We ran PBEsol+DMFT on AlAgCo₂ [No. 156] (ε_[11̄00] = +1%, uniaxial) and found that its electronic heat capacity coefficient γ is 61.20 mJ/(mol K²). We ran PBEsol+DMFT on RuZn6 [Fm-3m] and found that its electronic heat capacity coefficient γ is 6.958 mJ/(mol K²). When Na4Pu3HfTe8 [R-3m] is calculated with r2SCAN+rVV10, the energy above hull is 6 meV/atom, the cohesive energy is 3.92 eV/atom, the states at Fermi level is 0.53 per eV per atom, the unenhanced Sommerfeld coefficient is 20.0 mJ/(mol K²), the density is 6.68 g/cm³ and the formation energy with spin-orbit coupling is -1.243 eV/atom. When RhYF₆ [No. 148] is calculated with r2SCAN meta-GGA, the vibrational entropy (50 K) is 19.2 J/(mol K), the vibrational entropy (100 K) is 60.0 J/(mol K), the vibrational entropy (200 K) is 138.4 J/(mol K), the vibrational entropy (298 K) is 200.0 J/(mol K), the vibrational entropy (600 K) is 325.6 J/(mol K) and the vibrational entropy (1000 K) is 424.0 J/(mol K). When Ru₂MnTi [No. 225] is calculated with r2SCAN meta-GGA, the energy above hull is 32 meV/atom, the cohesive energy is 5.58 eV/atom, the states at Fermi level is 0.70 per eV per atom, the unenhanced Sommerfeld coefficient is 6.56 mJ/(mol K²) and the density is 9.06 g/cm³. When FeNiGe [P21/m] is calculated with r2SCAN meta-GGA, the energy above hull is 65 meV/atom, the cohesive energy is 4.52 eV/atom, the states at Fermi level is 0.41 per eV per atom, the unenhanced Sommerfeld coefficient is 2.88 mJ/(mol K²) and the density is 8.45 g/cm³. We ran r2SCAN meta-GGA on RhMo₂Nb₃ [No. 123] and found that its energy above hull is 23 meV/atom, its cohesive energy is 6.23 eV/atom, its states at Fermi level is 0.56 per eV per atom, its unenhanced Sommerfeld coefficient is 7.98 mJ/(mol K²) and its density is 9.63 g/cm³. When Ga₃Pt₂La₃ [No. 189] is calculated with r2SCAN meta-GGA, the energy above hull is 160 meV/atom, the cohesive energy is 4.85 eV/atom, the states at Fermi level is 0.69 per eV per atom, the unenhanced Sommerfeld coefficient is 12.96 mJ/(mol K²), the density is 8.76 g/cm³ and the formation energy with spin-orbit coupling is -0.868 eV/atom.